{"compound": "Pd₃AuB", "space_group": "Pm3̄m, No. 221", "system": "197Au Mössbauer effect", "method": "r²SCAN", "ΔEQ(Au) [mm/s]": 0.00}